Calculated properties

r2SCAN gives monoclinic Y4Fe3B6 (space group No. 12) a volume of 13.9 Å³ per atom.
HSEsol gives rhombohedral Ag6Si (space group No. 166) a volume of 16.5 Å³ per atom.
r2SCAN predicts that tetragonal MgHfN2 (space group No. 141) has a net magnetic moment of 0.00 μB per atom.
HSE06 gives the (110) surface of In3AsSe2S (space group Pmn21) (ending in S over InSe, from the bulk band edges) a surface electron affinity of 5.00 eV.
r2SCAN predicts that monoclinic Sc4FeZn (space group No. 15) has a net magnetic moment of 0.00 μB per atom.
r2SCAN predicts that rhombohedral PdGa7Rh8F48 (space group No. 148) (remark: the magnetic order is undecided) has a net magnetic moment of 0.02 μB per atom.
r2SCAN+rVV10 predicts that the cubic Co2MnSi(111)/tetragonal SrWO4(112) interface (remark: this method failed a lab check: work of separation) has a work of separation of 1.32 J/m².
r2SCAN gives ScPdPt6 (space group P4/mmm) a plasma frequency of 5.15 eV, a rms Fermi velocity of 3.89 ×10⁵ m/s, a resistivity times mean free path of 7.96 ×10⁻¹⁶ Ω m², a lowest plasma frequency of 4.39 eV, a highest plasma frequency of 5.49 eV and a resistivity times mean free path along best axis of 7.28 ×10⁻¹⁶ Ω m².
r2SCAN+rVV10 predicts that rhombohedral Ge2VSe4 (space group No. 166) has a formation energy of -0.49 eV per atom.
r2SCAN predicts that Ba8IrAu2 (space group C2/m) has a mean Bader basin volume (Ba) of 50.6 Å³, a mean Bader basin volume (Ir) of 47.7 Å³ and a mean Bader basin volume (Au) of 49.1 Å³.
r2SCAN predicts that monoclinic Ag2Cr2SbS6 (space group No. 12) (temperature: 600 K) has a lattice thermal conductivity of 2.4 W/(m K), an isotopically pure lattice thermal conductivity of 2.4 W/(m K), a lattice thermal conductivity in 100 nm grains of 2.0 W/(m K), a lattice thermal diffusivity of 1.3 mm²/s, an isochoric heat capacity of 1.78 MJ/(m³ K) and a heat capacity weighted anharmonic linewidth percent of frequency of 7.0.
r2SCAN with HSE06 band edges gives the H interstitial in tetragonal CuMg2GaS4 (space group No. 121) a transition level above valence band (+1/0) of 1.55 eV, a transition level below conduction band (+1/0) of 1.41 eV, a transition level above valence band (0/-1) of 1.59 eV and a transition level below conduction band (0/-1) of 1.37 eV.
HSE06 predicts that Ba8Sb3P (space group Amm2) has a calculated band gap of 0.00 eV.
r2SCAN gives rhombohedral Ba2NiRhIn6 (space group No. 166) a bulk modulus of 60 GPa.
r2SCAN gives RbK2Zn2F7 (space group I4/mmm) (at 300 K) a median free path (heat carriers) of 11 nm, a median speed (heat carriers) of 2.4 km/s and a median lifetime (heat carriers) of 4.6 ps.
HSE06 gives monoclinic Ag5Br8 (space group No. 12) a calculated band gap of 0.00 eV.
PBEsol predicts that a neutral O interstitial in Ba3FeBi2O9 (space group P-3m1) (30-atom cell, from the pure elements) (remark: doubtful) has a formation energy of 0.79 eV.
PBEsol predicts that Sc2SiGe (space group Amm2) (+3.38% shear strain between [010] and [001]) has a lowest optical phonon at the zone centre (negative if imaginary) of 148.8 cm⁻¹.
r2SCAN+rVV10 with HSE06 band edges predicts that Zr on Y's site in Sr2YAlTe5 (space group Cmc21) (remark: further charges may be stable) has an emission width at 300 K (hole capture at charge 0) of 0.26 eV.
MACE-MPA-0 (machine-learned potential) gives tetragonal CaYSeS (space group No. 123) ((3+3) SL) a volume of 23.5 Å³ per atom.
r2SCAN+rVV10 predicts that AgCrP2S6 (space group P2/c) has an elastic constant (C46) of -3.8 GPa.
r2SCAN predicts that amorphous W-Al (30 at.% Al, balance W) (remark: a learned potential made the glass; some cells are partly ordered) has a harmonic heat capacity (500 K) of 0.177 J/(g K) and a harmonic heat capacity (600 K) of 0.179 J/(g K).
r2SCAN gives Sr2PdCuN (space group P4/mmm) an interband ε2 (0.5 eV) of 15, an interband ε2 (0.75 eV) of 11, an interband ε2 (1 eV) of 10, an interband ε2 (1.25 eV) of 12, an interband ε2 (1.5 eV) of 12 and an interband ε2 (2 eV) of 14.
r2SCAN+U predicts that NiW3(PO4)6 (space group P1) has a bulk over shear modulus of 1.43, a longitudinal sound speed of 5.21 km/s, a transverse sound speed of 3.13 km/s, a mean sound speed of 3.46 km/s, a Debye temperature of 432 K and a minimum lattice thermal conductivity of 1.1 W/(m K).
r2SCAN gives orthorhombic ScZr3Rh4 (space group No. 47) a field gradient Vzz (Sc) of 0.95 ×10²¹ V/m², a field gradient's asymmetry (Sc) of 0.48, a quadrupole coupling size (Sc) of 5.05 MHz and a highest NQR line (Sc) of 1.06 MHz.
r2SCAN+rVV10 predicts that amorphous Al0.79La0.16Ti0.05O1.53 (remark: a learned potential made the glass; this method failed its lab check; its conductivities tend to be low) has a Allen-Feldman thermal conductivity (100 K) of 0.457 W/(m K), a Allen-Feldman thermal conductivity (150 K) of 0.707 W/(m K), a Allen-Feldman thermal conductivity (200 K) of 0.901 W/(m K), a Allen-Feldman thermal conductivity (250 K) of 1.05 W/(m K), a Allen-Feldman thermal conductivity (400 K) of 1.29 W/(m K) and a Allen-Feldman thermal conductivity (500 K) of 1.37 W/(m K).
r2SCAN gives rhombohedral Mg6Ga12Sn (space group No. 148) a nearest neighbours (Ga–Ga) of 2.53 Å, a nearest neighbours (Mg–Ga) of 2.81 Å and a nearest neighbours (Ga–Sn) of 2.98 Å.
r2SCAN predicts that cubic ordered Ga0.75Al0.25N (space group No. 215) has an electron Frohlich coupling of 0.508, an electron polaron binding of 48 meV, an electron polaron mass of 0.25 m_e, a hole Frohlich coupling of 1.20, a hole polaron binding of 115 meV and a hole polaron mass of 1.6 m_e.
r2SCAN+U predicts that monoclinic KFeB4O6F3 (space group No. 14) has a net magnetic moment of 0.00 μB per atom.
PET-OMat-S (machine-learned potential) gives tetragonal Ag8Sn (space group No. 139) a formation energy of -0.01 eV per atom.
r2SCAN gives tetragonal Sc2NiAl4Si2 (space group No. 139) a states at the Fermi level of 0.32 per eV per atom.
r2SCAN+rVV10 predicts that monoclinic K2U2SnSe6 (space group No. 12) has a calculated whole band gap of the insulating spin of 2.10 eV.